DFT results

Compound & Space group & Theory & Unit cell volume (Z = 1) [Å³] \\
\hline
VNi14Sn & P4/mmm & r2SCAN & 178.6 \\